Calculated properties

| Crystal | Symmetry | System | Method | Remark | Result |
|---|---|---|---|---|---|
| Sr2FeAmO6 | Fm-3m | - | r2SCAN+U | - | energy above the convex hull 29 meV per atom; mass density 6.96 g cm⁻³; formation enthalpy with spin-orbit coupling -2.775 eV/atom |
| junction between ZnCdSe (31.25% Zn) and CdMgSe (31.25% Cd), pseudomorphic on Zn<sub>0.375</sub>Cd<sub>0.625</sub>Se(001) | - | - | HSE06 + spin-orbit coupling | - | conduction band step from Zn<sub>0.3125</sub>Cd<sub>0.6875</sub>Se to Cd<sub>0.3125</sub>Mg<sub>0.6875</sub>Se 0.618 eV; valence band step from Cd<sub>0.3125</sub>Mg<sub>0.6875</sub>Se to Zn<sub>0.3125</sub>Cd<sub>0.6875</sub>Se 0.513 eV; calculated energy gap of Zn<sub>0.3125</sub>Cd<sub>0.6875</sub>Se 1.57 eV; calculated energy gap of Cd<sub>0.3125</sub>Mg<sub>0.6875</sub>Se 2.70 eV |
| MgLaYO4 | Aem2 | - | PBE0@PBE | - | calculated E<sub>g</sub> (direct) 6.588 eV |
| Fe<sub>2</sub>P<sub>2</sub>O<sub>7</sub> (ferrous pyrophosphate) | C2/m | - | r2SCAN | doubtful: the run may have ended in a false, metastable or unconverged electronic or spin state | frequency of the lowest Γ-point optical mode (negative values denote imaginary frequencies) -1043 cm^-1 |
| CaCs<sub>2</sub>O<sub>7</sub>Ta<sub>2</sub> | I4/mmm | - | r2SCAN | - | formation enthalpy -2.92 eV/atom |
| CuInSTe | Cc | point defect V<sub>Te</sub><sup>×</sup>, μ_Te at the Te-rich limit | r2SCAN+rVV10 | - | formation energy without structural relaxation 3.27 eV; change in total magnetization 0.0 μB |
| AgInSe<sub>3</sub>Zn | P1 | - | HISS | - | calculated energy band gap 1.40 eV |
| Cs<sub>2</sub>KNaSe<sub>2</sub> | Ibam | - | r2SCAN + spin-orbit coupling | - | spin-splitting energy ΔE (VB) 0.00 meV; linear-in-k valence-band spin-splitting parameter 0.00 eV Å; spin-splitting energy ΔE (CB) 0.00 meV; SOC-induced spin-splitting parameter α (conduction band) 0.00 eV Å |